RuRh2Pt intermetallic in No. 139 by DFT-PBEsol => volume of the conventional unit cell (Z = 2) 110.5 Å³, volume per atom 13.81 Å³
lithium mercury thallium oxide (LiHg2TlO4) in No. 121 by DFT-PBEsol => unit cell volume 249.0 Å³, number of formula units Z 2
NiSn2 intermetallic in No. 62 by PET-OMat-S (machine-learned potential) => cell volume 247.5 Å³, number of formula units Z 4
ZrSiO4 in I41/amd by DFT (r2SCAN) => unit cell volume 262.8 Å³, number of formula units Z 4
AlB3P2Sb2 in No. 35 by DFT (r2SCAN) => unit cell volume (Z = 2) 272.7 Å³, volume per atom 17.04 Å³
TiNbRuAl5 intermetallic in No. 123 by SOGGA => cell volume V (Z = 1) 120.6 Å³
YTiCu2Pd4 in Pmm2 by DFT (r2SCAN) => unit-cell volume 124.2 Å³, number of formula units Z 1
manganese iron fluoride (MnFeF5) in No. 15 by r²SCAN+U => unit cell volume (28 atoms) 368.5 Å³, volume per atom 13.16 Å³
barium palladium bromide (BaPdBr6) in No. 148 by DFT (r2SCAN) => unit cell volume (hexagonal axes) 781.0 Å³, number of formula units Z 3, volume per atom 32.54 Å³
Mo4Te5Se3 in No. 8 by r²SCAN+rVV10 => conventional cell volume 579.4 Å³, number of formula units Z 2, volume per atom 24.14 Å³
BiMgO3 in R3 by DFT (r2SCAN) => unit-cell volume (hexagonal axes) 378.0 Å³, number of atoms in the cell 30
Nb2PtAl3 intermetallic in No. 156 by r²SCAN-L => cell volume 98.84 Å³, number of atoms in the cell 6
Cr12Rh17 in I-43m by DFT (r2SCAN) => unit cell volume (58 atoms) 780.1 Å³
Cd2SSe in No. 115 by revTPSS => unit cell volume 109.5 Å³, number of formula units Z 1
SrTl2 intermetallic in No. 194 by DFT (r2SCAN) => unit cell volume (6 atoms) 188.9 Å³
SnSi2O6 in No. 5 by DFT-PBEsol => cell volume 254.7 Å³, number of atoms in the cell 18
TaCoSmNaO6 in No. 31 by DFT (r2SCAN) => unit cell volume (40 atoms) 444.4 Å³, volume per atom 11.11 Å³
SbAs in No. 198 by DFT (r2SCAN) => volume of the conventional unit cell (8 atoms) 234.9 Å³
AgO4I in No. 121 by SevenNet-l3i5 (machine-learned potential) => unit cell volume 213.7 Å³, number of formula units Z 2, volume per atom 17.80 Å³
Lu2Ge2Te7 in No. 12 by PET-OMAD-S (machine-learned potential) => conventional cell volume 781.1 Å³, number of atoms in the cell 22
strontium calcium niobium oxide (SrCa2Nb3O9) in No. 164 by MACE-MPA-0 (machine-learned potential) => unit cell volume 199.9 Å³, number of atoms in the cell 15
ClF in No. 14 by r²SCAN+rVV10 => unit cell volume (8 atoms) 141.8 Å³, volume per atom 17.72 Å³
niobium zirconium carbide (NbZrC2) in No. 123 by DFT-PBE => volume of the unit cell (4 atoms) 48.35 Å³
Zn2SbBr in P-4m2 by DFT-PBEsol => cell volume 110.3 Å³, number of formula units Z 1, volume per atom 27.59 Å³
triclinic WCuO4 by DFT-PBEsol => conventional cell volume 133.2 Å³, number of atoms in the cell 12
aluminum gallium phosphide (AlGa3P4) in No. 215 by DFT-PBE => unit cell volume 166.8 Å³, number of formula units Z 1
SrBi2NiSe5 in P21/c by DFT (r2SCAN) => unit cell volume 1899 Å³, number of formula units Z 8
Cd4ZnS4Se in No. 1 by hybrid DFT (HSE06) => unit-cell volume 249.5 Å³, number of formula units Z 1
Pd4SO3 in No. 121 by DFT-PBEsol => cell volume (16 atoms) 218.1 Å³, volume per atom 13.63 Å³
LiCu2Ni intermetallic in No. 123 by DFT (r2SCAN) => cell volume 44.46 Å³, number of formula units Z 1
scandium indium carbide (ScIn3C3) in No. 194 by PET-OMat-S (machine-learned potential) => volume of the conventional unit cell 220.6 Å³, number of formula units Z 2
Cr4SbP7 in No. 1 by DFT-PBEsol => unit cell volume 158.7 Å³, number of formula units Z 1